Calculated properties

crystal, symmetry, theory, result
trigonal CoNi3Cu2, "P3m1, no. 156", GGA-PBEsol, volume of the conventional unit cell 63.94 Å³; number of formula units Z 1; volume per atom 10.66 Å³
orthorhombic Rb4KCuO3, "Immm, no. 71", r2SCAN+rVV10, unit-cell volume (18 atoms) 423.2 Å³